{"compound": "BaSrZn2O2Se2", "space_group": "P3m1", "system": "at 300 K", "method": "DFT (r2SCAN)", "grain-interior phonon thermal conductivity parallel to a at 100 nm grain size [W/(m·K)]": 3.2, "κL along b in a single 100 nm grain [W/(m·K)]": 3.2, "c-axis lattice thermal conductivity of a single 100 nm grain [W/(m·K)]": 1.4}
{"compound": "pyrochlore Gd2Sn2O7 (110) covered by face-centered cubic Al (111)", "method": "r2SCAN+rVV10", "minimum interfacial distance [angstrom]": 1.75, "interfacial dipole [eV]": -0.520}
{"compound": "C4H2KN3O", "space_group": "P21/c", "method": "r2SCAN+rVV10", "heat of formation [eV atom⁻¹]": -0.34}
{"compound": "CaPdGa6", "space_group": "P4/mmm", "method": "DFT (r2SCAN)", "wavelength of the reflectance dip [nm]": 720, "minimum reflectance of the dip [%]": 56}
{"compound": "KGdS4", "space_group": "P4/nbm", "method": "DFT (r2SCAN)", "remark": "without scattering by spins", "κL along a at room temperature (BTE, r2SCAN) [W/(m·K)]": 4.36, "b-axis lattice thermal conductivity at room temperature from the Boltzmann transport equation with r2SCAN [W/(m·K)]": 4.36, "lattice thermal conductivity along the c axis at room temperature (BTE, r2SCAN) [W/(m·K)]": 1.61, "isotropic average of the lattice thermal conductivity tensor at room temperature without isotopic disorder (phonon Boltzmann equation, r2SCAN meta-GGA) [W/(m·K)]": 3.47, "lattice thermal conductivity along the most conductive direction at room temperature (BTE, r2SCAN) [W/(m·K)]": 4.36}
{"compound": "Ca4TbO(BO3)3", "space_group": "Cm", "method": "DFT (r2SCAN)", "remark": "signs depend on the cell's orientation", "bare electronic contribution to r62 [pm/V]": -0.76, "bare electronic contribution to r42 [pm/V]": -0.50, "bare electronic contribution to r33 [pm/V]": 0.30, "bare electronic contribution to r21 [pm/V]": -0.77, "bare electronic contribution to r31 [pm/V]": 0.42, "bare electronic contribution to r11 [pm/V]": 0.25}
{"compound": "CaMnGe", "space_group": "P4/nmm", "method": "DFT (r2SCAN)", "3d-projected electron count per Mn site in the occupied bands": 5.5, "centroid of the occupied Mn 3d PDOS (E_VBM = 0) [eV]": -3.43, "4s-projected electron count per Ge site in the occupied bands": 1.6, "centroid of the occupied Ge 4s PDOS (E_VBM = 0) [eV]": -8.68, "4p-projected electron count per Ge site in the occupied bands": 4.1, "centroid of the occupied Ge 4p PDOS (E_VBM = 0) [eV]": -2.40}
{"compound": "TmCr4Al8", "space_group": "I4/mmm", "method": "DFT (r2SCAN)", "mean combined spin moment of each Cr atom and the polarization it induces [μ_B]": 2.94}
{"compound": "SrZnO2(001) slab", "space_group": "Pnma", "method": "r2SCAN+rVV10", "surface ionisation potential from a semi-local functional [eV]": 5.67, "surface semilocal EA [eV]": 2.90}
{"compound": "beta1-Ni3Si", "method": "DFT (r2SCAN)", "mean Bader charge on nickel atoms [e]": -0.15, "mean Bader charge on silicon atoms [e]": 0.46}
{"compound": "Sc2Ir5GeSi2", "space_group": "P4/mbm", "method": "DFT (r2SCAN)", "heat of formation [eV atom⁻¹]": -0.88}
{"compound": "Pd2PtAg2Au2", "space_group": "C2/m", "method": "DFT (r2SCAN)", "5d-projected electron count per Au site in the occupied bands": 9.8, "mean energy of the filled gold 5d states measured from the Fermi level [eV]": -4.13}